Simulation summary

r2SCAN+rVV10 predicts that C40H28N2NiO6 (P-1) has a zz component of the N electric-field-gradient tensor in its principal axis system of -7.37 ×10²¹ V/m², a quadrupole asymmetry parameter for nitrogen of 0.27, a magnitude of the N quadrupole coupling constant of 3.64 MHz, a highest N NQR frequency of 2.97 MHz, a zz component of the Ni electric-field-gradient tensor in its principal axis system of -1.92 ×10²¹ V/m² and a quadrupole asymmetry parameter for nickel of 0.52.
r²SCAN predicts that Sc3Co2Ge3 (Cmcm) has a compression modulus of 115 GPa.
r²SCAN predicts that Pb2P3O10 (Cm) has a net magnetization of 0.00 μB per atom.
HSE06 predicts that Si replacing vanadium in orthorhombic vanadium(V) oxide (Pmmn) has a (2+/1+) defect level above the top of the valence band of 1.29 eV, a (2+/1+) defect level below the bottom of the conduction band of 1.97 eV, a (1+/0) defect level above the top of the valence band of 1.80 eV, a (1+/0) defect level below the bottom of the conduction band of 1.47 eV, a (0/1−) defect level above the top of the valence band of 2.10 eV and a (0/1−) defect level below the bottom of the conduction band of 1.16 eV.
r²SCAN gives Mg6CdIn (P-6m2) an equilibrium crystal shape (ECS) elongation of 1, a Wulff shape flatness of 1.16, a relative area of the most exposed facet family in the Wulff construction of 43 %, a weighted surface energy of the Wulff shape of 0.63 J/m2, a formation energy of a 5 nm nanoparticle of 0.019 eV per atom and a Wulff shape sphericity Ψ of 0.92.
r²SCAN gives MnAu8Al2 (P-1) an absolute local spin moment on Mn including SOC of 4.36 μ_B and a net spin magnetisation including spin-orbit coupling of 4.65 μB per formula unit.
r2SCAN+rVV10 predicts that the (10-1) surface plane of C12H12Br2N2Zn (P-1) (terminated by Br (out of H2Br2), with H (out of CH), H, ZnBr (out of ZnCBr), C (out of C2H), a half layer of C2H2, N, CH (out of C2H), N, C (out of ZnCBr), C (out of CH), CH3, CH, C, C2H, CH2, C, H2Br (out of H2Br2) and C beneath, from the bulk band edges) has a surface IP of 8.27 eV.
r2SCAN+rVV10 predicts that Eu(H2PO4)2 (P1) has a first-neighbor distance r(H–O) of 0.98 angstrom, a first-neighbor distance r(P–O) of 1.50 angstrom and a first-neighbor distance r(Eu–O) of 2.49 angstrom.
DD-RSH-CAM gives POFCl2 (P2_1/c) (pressure: 4 GPa) a computed band-gap energy of 9.61 eV.
r²SCAN gives calcium tungsten oxide (CaWO4) (P2_1/c) a first-neighbor distance r(W–O) of 1.84 angstrom and a first-neighbor distance r(Ca–O) of 2.27 angstrom.
r2SCAN with spin–orbit coupling predicts that platinum(IV) sulfide (PtS2) (P2_1/c) has a valence-band spin splitting of 0.00 meV, a linear-in-k valence-band spin-splitting parameter of 0.00 eV Å, a CB spin splitting of 0.00 meV and a conduction-band spin-splitting coefficient α of 0.00 eV Å.
r²SCAN predicts that LaMgPdGe2 (I-4m2) has an imaginary part of the interband dielectric function at 3 eV of 13 and an imaginary part of the interband dielectric function at 5 eV of 9.8.
r²SCAN gives Cd4HgS3Te2 (Cm) an average electron effective mass of 0.09 m_0.
HSE06 predicts that the (001) surface plane of germanium-III (Ge-terminated, with Ge beneath, from the bulk band edges) has a surface EA of 4.35 eV. As measured, Ge (diamond, Fd-3m) has a surface electron affinity of 4 eV (300 K).
r²SCAN predicts that a random alloy of Zn0.625Cu0.375O (P63mc) has a formation enthalpy of -1.19 eV per atom.
r²SCAN predicts that EuBe2(BO3)2 (Fddd) has an average electron effective mass of 0.50 m_0.